crystal  symmetry  method  remark  result
tetragonal Hf₂NbZn  #123  DFT-r2SCAN  -  mass density 11.29 g/cm^3; mean distance to the closest neighbouring atom 2.907 Å; cell parameter a 3.395 Å; lattice constant c 6.576 Å; Zn-site bond length averaged over the 14 nearest neighbours 3.099 Å
amorphous Fe₇₆B₉P₁₅ alloy  -  DFT-r2SCAN  a learned potential made the glass  ρ 7.10 g/cm^3
a-(SiO₂)₀.₇₄₇(BaO)₀.₂(P₂O₅)₀.₀₅₃  -  r²SCAN+rVV10  a learned potential made the glass  ρ 3.12 g/cm^3
Ti4Ni3Pd  R-3m  DFT-r2SCAN  elastically unstable  mass density 7.03 g/cm^3
hexagonal Mn₃SbTe₃  #176  r²SCAN+rVV10  -  mass density 5.91 g/cm^3
a-Si₁₂Te₄₉Se₃₉  -  r²SCAN+rVV10  a learned potential made the glass  ρ 4.79 g/cm^3
Co5Ge  Cmme  DFT-r2SCAN  -  mass density 8.97 g/cm^3; atomization energy per atom 4.56 eV per atom; density of states at the Fermi level 0.75 per eV per atom
orthorhombic Lu₄FeCo₃C₄  #47  DFT-PBEsol  -  mass density 9.85 g/cm^3; decomposition energy (negative if stable) 12 meV atom⁻¹; density of states at the Fermi level 0.77 per eV per atom
In2Ga2AlAs5  R3m  DFT-r2SCAN  -  mass density 5.113 g/cm^3; mean distance to the closest neighbouring atom 2.488 Å; cell parameter a 4.133 Å; lattice constant c 50.75 Å; As-site bond length averaged over the 4 nearest neighbours 2.535 Å
trigonal Sr₃Er₂Ru₁₂O₃₆  #164  DFT-r2SCAN  -  mass density 5.68 g/cm^3; decomposition energy (negative if stable) 24 meV atom⁻¹
Ba3Se  R-3m  r²SCAN+rVV10  -  mass density 3.85 g/cm^3
tetragonal PrRhNiSnSb  #129  DFT-PBEsol  -  mass density 9.180 g/cm^3; mean distance to the closest neighbouring atom 2.659 Å; cell parameter a 4.313 Å; lattice constant c 10.56 Å; Pr-site bond length averaged over the 16 nearest neighbours 3.346 Å